First-principles data

| Compound | Case | Theory | Remark | σ of ε(-1/-2) − E_VBM over sites [eV] | σ of ε(-2/-3) − E_VBM over sites [eV] |
|---|---|---|---|---|---|
| amorphous InGaZnO4 | C in an interstitial position | DFT-HSE06 | this method failed its lab check; a learned potential made the glass; only 3 of 6 sites gave a value; often metastable | 0.25 | 0.64 |